Computed values

Crystal & Space group & Theory & Effective valence band density of states (300 K) [cm^-3] & Splitting between the top valence band and the next same-spin band [eV] & Energy separation between the spin-up and spin-down valence-band maxima [eV] \\
\hline
CaCo$_2$(PO$_4$)$_2$ & C2/c, No. 15 & r2SCAN+U & 1.2e+20 & 0.00 & 0.17 \\